First-principles data

1. amorphous Zr58Hf42 oxide: r2SCAN+rVV10 (remark: a learned potential made the glass) Cahill–Pohl κ_min at 300 K 0.99 W/m·K, Cahill-Pohl lower limit to the thermal conductivity at high T 1.1 W/m·K, longitudinal acoustic (LA) sound velocity v_LA 5.33 km s⁻¹, v_T 2.72 km s⁻¹
2. CdAl2I8 (C2/m): r2SCAN+rVV10 convex hull distance ΔE_hull 8 meV atom⁻¹, cohesive energy E_c 2.59 eV atom⁻¹, D_calc 4.46 g cm⁻³, formation energy per atom including spin-orbit coupling -0.715 eV atom⁻¹
3. ScZnGaGe (Pmmm): DFT-HSE06 electronic DOS in a window of about ±0.2 eV centered on the Fermi energy 0.340 states/eV per atom, mean Fermi speed 7.172 10⁵ m/s
4. Na3CrF6 (P21/c): r2SCAN+U shifted to the HSE06 gap RI (long-wavelength limit) 1.42, ε_∞ 2.01, n(589 nm) 1.43, optical birefringence (λ → ∞) 0.004, birefringence (λ = 589 nm) 0.004, Abbe number (ν_d) 77
5. Mg2Si5N8 (Cc): DFT-r2SCAN vibrational Helmholtz free energy at 50 K 105 meV atom⁻¹, vibrational Helmholtz free energy at 100 K 104 meV atom⁻¹, vibrational Helmholtz free energy at 200 K 100 meV atom⁻¹, vibrational Helmholtz free energy at 298 K 92 meV atom⁻¹, vibrational Helmholtz free energy at 600 K 36 meV atom⁻¹, vibrational Helmholtz free energy at 1000 K -87 meV atom⁻¹
6. BaAg2Ta2O7 (I4/mmm): DFT-r2SCAN V_zz at the Ag nucleus 0.32 ×10²¹ V/m², Ag quadrupolar asymmetry parameter η_Q 0.00, V_zz at the Ba nucleus -0.24 ×10²¹ V/m², Ba quadrupolar asymmetry parameter η_Q 0.00, abs(C_Q) for Ba 1.35 MHz, highest-frequency Ba NQR line 0.677 MHz
7. La2Ir4Ga3Sb (P-4m2): DFT-r2SCAN optical dielectric constant (real part, 633 nm) -2.4, absorptive part ε_2 of the complex permittivity for 633 nm light 18
8. KBe2(BO3)F2 (R32), holes: r2SCAN with spin–orbit coupling Seebeck coefficient (1e+18 cm⁻³ doping, 900 K) 840 μV/K, Seebeck coefficient (1e+19 cm⁻³ doping, 900 K) 642 μV/K, Seebeck coefficient (1e+20 cm⁻³ doping, 900 K) 444 μV/K, Seebeck coefficient (1e+21 cm⁻³ doping, 900 K) 248 μV/K
9. SrMg2Y (P4/mmm), neutral Y-on-Sr antisite (Y_{Sr}), relative to the pure elements, supercell of 32 atoms: r2SCAN+SOC (remark: doubtful: it includes the strain energy of another functional's geometry) formation enthalpy 0.12 eV
10. amorphous Al38Nb30Mg18Hf14 oxide: r2SCAN+rVV10 (remark: a learned potential made the glass) harmonic c_V at 100 K 0.185 J/(g K), harmonic c_V at 150 K 0.295 J/(g K), harmonic c_V at 200 K 0.385 J/(g K), harmonic c_V at 250 K 0.456 J/(g K), harmonic c_V at 300 K 0.510 J/(g K), harmonic c_V at 400 K 0.581 J/(g K)
11. Sr2HfIrO6 (Fm-3m): DFT-r2SCAN magnetization M 0.10 μ_B/atom
12. CuBSeS (Cc), (221) surface, outermost layer CuS, subsurface CuB2SeS, from the bulk band edges: DFT-r2SCAN surface electron affinity (EA) 3.49 eV
13. C12H9BrN2 (P-1): r2SCAN+rVV10 energy offset between the first and second valence bands 0.00 eV
14. Pd2As (Cmc21): HSE06 with spin–orbit coupling undoped Seebeck coefficient at 300 K -6 μV/K, undoped Seebeck coefficient at 600 K -4 μV/K, undoped Seebeck coefficient at 900 K 0 μV/K
15. Zr–O glass (33.3 at.% Zr and 66.7 at.% O), interstitial C atom (C_{i}), site-mean value, E_F = 0 eV relative to the VBM, graphite as the carbon reservoir: DFT-r2SCAN (remark: the same calculation in HSE06 failed its lab check; a learned potential made the glass) defect formation enthalpy in charge state +4 -5.48 eV, defect formation enthalpy in charge state +3 -2.82 eV, defect formation enthalpy in charge state +2 -1.34 eV, defect formation enthalpy in charge state +1 1.58 eV, defect formation enthalpy in charge state 0 4.31 eV, defect formation enthalpy in charge state -1 7.23 eV
16. RaPb2Se3 (Immm): r2SCAN+rVV10 shifted to the HSE06 gap RI (long-wavelength limit) 3.13, ε_∞ 9.81, n(589 nm) 4.07, optical birefringence (λ → ∞) 0.185, birefringence (λ = 589 nm) 1.052, direct absorption edge (α = 1 μm⁻¹) 2.08 eV
17. NdCl3·6H2O (P2/c): r2SCAN+rVV10 mean Bader basin volume V_Bader of Nd 16.4 Å^3, mean Bader basin volume V_Bader of O 17.6 Å^3, mean Bader basin volume V_Bader of H 2.1 Å^3, mean Bader basin volume V_Bader of Cl 33.0 Å^3
18. La4IrSb (P21/m): DFT-r2SCAN magnetization M 0.00 μ_B/atom
19. Sc4Pt7Ga6 (Im-3m): DFT-r2SCAN C11 275 GPa, C12 102 GPa, C44 90.6 GPa
20. amorphous HfAl2O5, interstitial O: DFT-HSE06 (remark: this method missed its lab check; a learned potential made the glass; only 3 of 6 sites gave a value) σ[ε_vert(+1→0) − E_VBM] over sites 0.17 eV
21. Ba3Sb2 (R-3c): r2SCAN+rVV10 convex hull distance ΔE_hull 109 meV atom⁻¹, cohesive energy E_c 3.64 eV atom⁻¹, D_calc 4.25 g cm⁻³, formation energy per atom including spin-orbit coupling -1.193 eV atom⁻¹; vs observed: Ba3Sb2 (phase not stated): formation enthalpy -733 kJ/mol
22. Mg2Cd3SSe4 (R3m), +1.5% biaxial (0001) strain at constant perpendicular cell length: DFT-r2SCAN strain energy 4.438 meV atom⁻¹, avg. in-plane stress (+ = tension) 1.696 GPa
23. Sc2RuPtGa4 (Amm2): DFT-r2SCAN electronic density of states N(E_F) with SO coupling 0.60 per eV per atom
24. Hf4C3 (R-3m), (11-20) surface, 4.9 Å film: DFT-r2SCAN work function Φ 3.37 eV
25. SrP5 (Pnma): DFT-r2SCAN formation enthalpy -0.44 eV atom⁻¹
26. defect chalcopyrite MgGa2Se4: r2SCAN+rVV10 V_zz at the Mg nucleus 0.44 ×10²¹ V/m², Mg quadrupolar asymmetry parameter η_Q 0.00, abs(C_Q) for Mg 2.13 MHz, highest-frequency Mg NQR line 0.638 MHz, V_zz at the Se nucleus -21.1 ×10²¹ V/m², Se quadrupolar asymmetry parameter η_Q 0.76
27. Mg2InWO6 (P1): r2SCAN+U and HSE06 longitudinal e_max 1.11 C m⁻², longitudinal piezoelectric d constant maximised over direction 7.1 pC/N, maximum shear piezoelectric coefficient d 10.0 pC/N, magnitude of the piezoelectric charge constant under hydrostatic pressure 2.3 pC/N, longitudinal g_max 46.7 mV m/N, maximum k_t² 3.1 %
28. LiCuAu2 (P4/mmm): DFT-r2SCAN Cu-3d N(E_F) per eV per Cu atom 0.098, Au-5d N(E_F) per eV per Au atom 0.075
29. MnFe4B2P (I4/mcm), (101) surface, ending in half a plane of P over Fe: DFT-r2SCAN magnetic moment within the atomic spheres of the uppermost Fe atoms 2.78 Bohr magnetons, magnetic moment within the atomic spheres of the uppermost Mn atoms 3.29 Bohr magnetons
30. C10H8N4O6V (P21): r2SCAN+rVV10 J_s 0.039 T
31. Tl2CdCl2F2 (I4/mmm): r2SCAN with spin–orbit coupling SOC-induced valence-band spin splitting 0.00 meV, valence-band spin-splitting coefficient α 0.00 eV Å, conduction-band spin splitting 0.00 meV, k-linear conduction-band spin-splitting coefficient 0.00 eV Å
32. Y3Cu4Ga4 (Immm): DFT-r2SCAN reflectance at 450 nm 45 %, reflectance at 550 nm 45 %, reflectance at 633 nm 51 %, reflectance at 650 nm 54 %